Computed values

Compound  Space group  Method  Average energy of a set of vacancies [eV]
La₂Zn₅Pb  Cmcm, #63  r2SCAN meta-GGA  1.37